crystal & symmetry & method & result \\
\hline
Al4 As7 Ga4 N1 & R3m, no. 160 & r²SCAN & volume of the conventional unit cell (hexagonal axes, 48 atoms) 1024 Å³ \\
Lu2Co3Ga & R-3m & r²SCAN & unit cell volume (hexagonal axes, 18 atoms) 281.2 Å³ \\